Simulation summary

| formula | space group | method | remark | largest imaginary phonon frequency [cm⁻¹] |
|---|---|---|---|---|
| Ba₃Bi₂ZnO₉ | P3̄m1 | r2SCAN | has imaginary modes | -79 |